DFT results

Zr10WSb5 (I422) | r2SCAN meta-GGA | calculated energy band gap: 0.00 eV